{"compound": "Ag2Au5", "space_group": "C2/c", "method": "r2SCAN", "D(EF) [per eV per atom]": 0.27}